r2SCAN+D3(BJ) run on HfSnS2Se2 in Cm, no. 8 finished: mean bond length between the Hf site and its 6 nearest neighbours = 2.622 Å